Calculated properties

crystal & space group & theory & result \\
\hline
monoclinic Ti$_4$AlSn & C2/m, monoclinic & PET-OMAD-S (machine-learned potential) & volume of the unit cell (Z = 2) 204.9 Å³ \\
rhombohedral FeGaO$_3$ & R$\bar{3}$, rhombohedral & hybrid DFT (HSE06) & volume of the unit cell (hexagonal axes) 297.0 Å³; number of atoms in the cell 30 \\
trigonal Ti$_{10}$Sn$_2$C$_9$ & P$\bar{3}$m1, trigonal & DFT (r2SCAN) & volume of the unit cell 247.2 Å³; number of atoms in the cell 21 \\
triclinic SiPO$_3$N & P1, triclinic & DFT (r2SCAN) & volume of the unit cell 81.30 Å³; number of formula units Z 1 \\
orthorhombic RbCu$_2$TaTe$_4$ & Ama2, orthorhombic & r²SCAN+rVV10 & volume of the unit cell (Z = 4) 987.2 Å³ \\
Ba2ScTaO6 & P4/mmm & DFT (r2SCAN) & volume of the unit cell 140.1 Å³; number of atoms in the cell 10 \\
orthorhombic TlAgSe & Pnma, orthorhombic & r²SCAN+rVV10 & volume of the unit cell 289.1 Å³; number of formula units Z 4 \\
orthorhombic ZrBiSe & Immm, orthorhombic & DFT (LDA) & volume of the unit cell (Z = 4) 283.3 Å³ \\